Computed values

## tetragonal LaRhAuGa2 (space group P4/nmm)
r2SCAN results
formation energy: -0.8 eV/atom

## orthorhombic KSrBi (space group Pnma)
r2SCAN results
bulk modulus: 19 GPa

## monoclinic Ba2ZnO3 (space group C2/c)
r2SCAN results
highest polar longitudinal frequency: 613 cm-1

## monoclinic Mg2Au2Ga (space group C2/m)
SG4 results
calculated band gap: 0.0 eV

## chalcopyrite MgSnAs2
HSE06 results
calculated least direct gap: 1.29 eV
calculated band gap with spin-orbit coupling: 1.21 eV
calculated least direct gap with spin-orbit coupling: 1.21 eV

## hexagonal AuSb (space group P63/mmc)
r2SCAN results
electrons per atom (filled shells, Au 5d): 9.6
band centre from the Fermi level (filled shells, Au 5d): -5.18 eV
electrons per atom (filled shells, Sb 5s): 1.9
band centre from the Fermi level (filled shells, Sb 5s): -9.41 eV
electrons per atom (filled shells, Sb 5p): 3.4
band centre from the Fermi level (filled shells, Sb 5p): -3.60 eV

## tetragonal Sr2Y2Sn2O (space group I4/mmm)
r2SCAN results
interband ε2 (3 eV): 7.5
interband ε2 (5 eV): 7.0

## orthorhombic Zr3Cu4Sn4 (space group Immm)
r2SCAN results
absorption of a small sphere in water (400 to 700 nm): 11 μm²/μm³
absorption of a small sphere in water (700 to 1350 nm): 4.9 μm²/μm³

## monoclinic CsSm(CO3)2 (space group C2/c), Hf atom occupying a Sm lattice site, in the growth that favours it most
r²SCAN with HSE06 band edges results
remark: further charges may be stable
formation energy with Fermi level at valence band top (charge +1): -2.31 eV
formation energy with Fermi level at valence band top (charge 0): 2.62 eV

## triclinic Au2SnF8 (space group P-1), conduction-band electrons
HSE06+SOC results
Seebeck coefficient at 300 K (doping 1e+18 per cm³): -777 μV/K
Seebeck coefficient at 300 K (doping 1e+19 per cm³): -578 μV/K
Seebeck coefficient at 300 K (doping 1e+20 per cm³): -380 μV/K
Seebeck coefficient at 300 K (doping 1e+21 per cm³): -178 μV/K

## orthorhombic Al2In2NPAs2 (space group Amm2)
r2SCAN results
density: 4.695 g/cm³
mean distance to the nearest neighbour: 2.248 Å
lattice constant a: 3.986 Å
lattice constant b: 7.723 Å
lattice constant c: 10.99 Å
mean distance from Al to its nearest neighbour: 1.940 Å

## orthorhombic Y2CoSe (space group Cmcm)
r2SCAN results
volume: 23 Å³/atom

## rhombohedral SrAg2PbCl6 (space group R-3)
r²SCAN+rVV10 results
band centre from the valence band top (filled shells, Cl 3p): -2.52 eV

## orthorhombic Ta2S5 (space group Cmmm)
SevenNet-l3i5 (machine-learned potential) results
lowest optical phonon at the zone centre (negative if imaginary): -114.3 cm⁻¹

## HfTiAsP (space group P-6m2)
r2SCAN results
unscreened plasma energy of free electrons: 2.58 eV
least unscreened plasma energy over polarisations: 1.94 eV
lowest plasmon: 19.70 eV
sunlight absorbed by an opaque piece: 47 %
daylight through a 10 nm film: 25 %
width of hyperbolic range: 0.00 eV

## zircon-type LuVO4
r²SCAN+rVV10 results
highest phonon at Γ with LO-TO splitting: 978 cm⁻¹

## monoclinic K2PaPuSe4 (space group P2/m)
r²SCAN+rVV10 results
electrons per atom (filled shells, Pu 5f): 5.5
band centre from the Fermi level (filled shells, Pu 5f): -0.91 eV
electrons per atom (filled shells, Se 4p): 4.7
band centre from the Fermi level (filled shells, Se 4p): -3.67 eV

## monoclinic Sr3B2Se6 (space group C2/c), at 300 K
r²SCAN+rVV10 results
frequency below which heat is carried in 100 nm grains (50%): 43 cm-1
frequency below which heat is carried in 100 nm grains (90%): 90 cm-1

## monoclinic Sc4AsPSe2 (space group P2/m)
r2SCAN results
mean Bader basin volume (Sc): 11.1 Å³
mean Bader basin volume (As): 29.2 Å³
mean Bader basin volume (P): 27.9 Å³
mean Bader basin volume (Se): 29.5 Å³

## tetragonal MgRuP (space group P4/nmm)
r2SCAN results
colour CIELAB (L*): 71
colour CIELAB (a*): 0.00
colour CIELAB (b*): 3
colour CIELAB (C*): 3

## tetragonal CaAu8Al4 (space group I4/mmm)
r2SCAN results
shear modulus: 30.0 GPa
Young's modulus: 82.6 GPa
Poisson ratio: 0.38
density: 12.4 g/cm³
hydrostatic bulk modulus: 111 GPa
universal anisotropy index: 1.1

## trigonal YInSe3 (space group P3m1), two-dimensional structure, 1 layer
r²SCAN+D3(BJ) results
cleavage energy: 0.4 J/m2

## orthorhombic CoTaS4 (space group Pmn21)
r²SCAN+rVV10 shifted to the HSE06 gap results
refractive index at long wavelengths: 4.02
electronic permittivity: 16.2
refractive index at 589 nm: 4.07
birefringence at long wavelengths: 1.714
birefringence at 589 nm: 1.619
onset of direct absorption at 1 per μm: 0.51 eV

## Tl2SrCdCl6 (space group R-3)
r²SCAN+rVV10 results
electron mass (in the ab plane): 0.93 m_e
electron mass (along c): 0.63 m_e